- ordered AgCl0.6I0.4 (Immm, no. 71): GFN1-xTB (tight binding) volume of the conventional unit cell 492.4 Å³, number of atoms in the cell 20, volume per atom 24.62 Å³
- AgMgP2O7 (C2, no. 5): r²SCAN cell volume 251.0 Å³, number of atoms in the cell 22, volume per atom 11.41 Å³
- Ca3AlV12O32 (P1): HSE unit cell volume (Z = 1) 641.8 Å³, volume per atom 13.37 Å³
- ordered Sc0.75In0.25N (Pmmm, no. 47): GGA-PBEsol volume of the conventional unit cell 91.98 Å³, number of atoms in the cell 8, volume per atom 11.50 Å³
- ordered Ga0.125Al0.875N (P3m1, no. 156): GGA-PBEsol unit cell volume (16 atoms) 169.2 Å³, volume per atom 10.58 Å³
- IrSbTe (P213): MACE-MPA-0+D3(BJ) (machine-learned potential) unit-cell volume 263.1 Å³, number of atoms in the cell 12
- BaCa2MnPHF4 (R3m, no. 160): r²SCAN unit-cell volume (hexagonal axes) 498.6 Å³, number of formula units Z 3
- Ti4PdCo (P2/m, no. 10): MACE-MPA-0 (machine-learned potential) unit cell volume 91.84 Å³, number of atoms in the cell 6
- NiGa2SnO6 (P-6m2, no. 187): optB88-vdW volume of the conventional unit cell 116.9 Å³, number of atoms in the cell 10, volume per atom 11.69 Å³
- Lu3S4 (Cmmm, no. 65): r²SCAN unit-cell volume (14 atoms) 311.9 Å³
- Zr4AlN5 (R-3m): GGA-PBEsol conventional cell volume (hexagonal axes) 336.2 Å³, number of atoms in the cell 30
- Li2PdH6 (Fm-3m, no. 225): r²SCAN unit cell volume (Z = 4) 296.9 Å³
- NiAgCu3 (Cm, no. 8): MACE-MPA-0 (machine-learned potential) unit cell volume (10 atoms) 130.0 Å³
- K2Ni2US4 (C2/m, no. 12): r²SCAN cell volume 383.4 Å³, number of formula units Z 2
- ZnIn2Se4 (P-3m1, no. 164): HSE06+D3 unit-cell volume (14 atoms) 354.2 Å³, volume per atom 25.30 Å³
- Nb4AsP3 (P1, no. 1): PET-MAD-S 1.6 (machine-learned potential) volume of the unit cell 262.0 Å³, number of formula units Z 2
- ScZrGa (P63/mmc, no. 194): r²SCAN conventional cell volume 121.3 Å³, number of formula units Z 2
- Ta2Se8I (I422, no. 97): GGA-PBE cell volume V (Z = 4) 1238 Å³
- Hf2ZrGeS8 (R3m, no. 160): MACE-MPA-0 (machine-learned potential) volume of the unit cell (hexagonal axes, 36 atoms) 695.9 Å³, volume per atom 19.33 Å³
- Ta2N2PCl (Pc, no. 7): PET-MAD-S 1.6 (machine-learned potential) volume of the conventional unit cell (Z = 2) 171.2 Å³
- Y2HgH2 (I4/mmm, no. 139): r²SCAN cell volume (10 atoms) 169.9 Å³
- MnCoNi2 (Pmmm, no. 47): MEAM (force field) (remark: not the ground state) volume of the unit cell 45.27 Å³, number of formula units Z 1, volume per atom 11.32 Å³
- Au3GeBi2 (I4/mmm, no. 139): OFR2 volume of the unit cell 275.3 Å³, number of formula units Z 2
- NbTi2C2N (P3m1): vdW-DF3-opt2 unit cell volume 61.63 Å³, number of atoms in the cell 6, volume per atom 10.27 Å³
- Cs5HBr4 (I4/m): GGA-PBEsol conventional cell volume 880.5 Å³, number of formula units Z 2
- anatase HfO2 (I41/amd): GGA-PBE volume of the unit cell 171.6 Å³, number of atoms in the cell 12
- In5C3 (P-3, no. 147): r²SCAN cell volume V (80 atoms) 1713 Å³
- fluorite-type CoSi2: GGA-PBEsol cell volume V (Z = 4) 149.9 Å³
- SrMo2O4 (P42/mmc, no. 131): r²SCAN unit cell volume 228.5 Å³, number of atoms in the cell 14, volume per atom 16.32 Å³
- Zn3CdIn2P2N8 (P1): GGA-PBEsol volume of the unit cell 190.0 Å³, number of formula units Z 1
- InSnCl3 (P63mc): r²SCAN volume of the conventional unit cell (10 atoms) 493.4 Å³
- CsPS3 (C2221, no. 20): r2SCAN+rVV10 cell volume V (Z = 4) 569.8 Å³